Computed values

Q: What does PBEsol+DMFT give for Cr₄AuGeC₂ (space group P6̄m2)?
A: The γ is 23.176 mJ/(mol K²).

Q: What does PBEsol+DMFT give for Mo3SnS7Te (space group P3m1)?
A: The γ is 2.23 mJ/(mol K²).

Q: What does PBEsol+DMFT give for Ba₄Ni (space group Pm3̄m)?
A: The γ is 11.135 mJ/(mol K²).

Q: What does PBEsol+DMFT give for Ti3Zn (space group Pm-3n)?
A: The γ is 13.084 mJ/(mol K²).

Q: What does PBEsol+DMFT give for the (010) facet of TiCoP (space group Pnma) (7.0-Å-thick slab)?
A: The γ is 7.302 mJ/(mol K²).

Task: estimate the PBEsol+DMFT result for the (100) facet of Rh₃Sn (space group I4/mmm) (4.0-Å-thick slab).
Answer: γ 32.036 mJ/(mol K²)

Task: estimate the PBEsol+DMFT result for TiNbMoCo (space group Imm2).
Answer: γ 14.616 mJ/(mol K²)

Q: What does PBEsol+DMFT give for Co₄InS₈ (space group F4̄3m)?
A: The γ is 43.72 mJ/(mol K²).

Task: estimate the PBEsol+DMFT result for Ni3GaSi2 (space group P6/mmm).
Answer: γ 4.290 mJ/(mol K²)

Q: What does PBEsol+DMFT give for Ta₅Cr₂ (space group R3̄m) (-1.5% (0001) biaxial strain)?
A: The γ is 21.623 mJ/(mol K²).

Q: What does PBEsol+DMFT give for FeGa₄Al (space group I4/mcm) (uniaxial strain ε = +1% along [110])?
A: The γ is 15.102 mJ/(mol K²).

Task: estimate the PBEsol+DMFT result for Hf2Co6B (space group Fm-3m) (+1.5% biaxial strain in the (001) plane).
Answer: γ 34.200 mJ/(mol K²)

Task: estimate the PBEsol+DMFT result for WMo₂ (space group Fd3̄m).
Answer: γ 10.524 mJ/(mol K²)

Task: estimate the PBEsol+DMFT result for Ir3Pd3Ge2Si (space group P-6).
Answer: γ 12.024 mJ/(mol K²)

Task: estimate the PBEsol+DMFT result for Sc₂Ni₂GaSi (space group C2/m).
Answer: γ 12.138 mJ/(mol K²)

Task: estimate the PBEsol+DMFT result for PbNiBiF (space group P4/nmm) (+1.5% uniaxial strain along [001], other dimensions held).
Answer: γ 8.004 mJ/(mol K²)

Task: estimate the PBEsol+DMFT result for Au₃Pd₂In (space group P6̄m2).
Answer: γ 4.320 mJ/(mol K²)

Q: What does PBEsol+DMFT give for ZrPdSi (space group Pnma) (under 4 GPa pressure)?
A: The γ is 0.507 mJ/(mol K²).

Task: estimate the PBEsol+DMFT result for Ti₃SiC (space group Pm3̄m).
Answer: γ 12.385 mJ/(mol K²)

Q: What does PBEsol+DMFT give for Fe₂Ru₉Ag (space group P4/mmm)?
A: The γ is 54.66 mJ/(mol K²).

Q: What does PBEsol+DMFT give for Ba₂ZrNbO₆ (space group P4/mmm)?
A: The γ is 11.28 mJ/(mol K²).

Q: What does PBEsol+DMFT give for Ti₄PtLi (space group P4/mmm) (-2.4% (110) biaxial strain)?
A: The γ is 9.054 mJ/(mol K²).

Q: What does PBEsol+DMFT give for Sc₂Ni₂Zn (space group Immm) (-1.5% (010) biaxial strain)?
A: The γ is 8.390 mJ/(mol K²).

Task: estimate the PBEsol+DMFT result for Co₄PdPt₃ (space group Cm).
Answer: γ 148.96 mJ/(mol K²)